Simulation summary

With PET-OMat-S (machine-learned potential), we obtain for FeCoP in P-62m, No. 189 a unit-cell volume of 98.33 Å³, a number of formula units Z of 3 and a volume per atom of 10.93 Å³.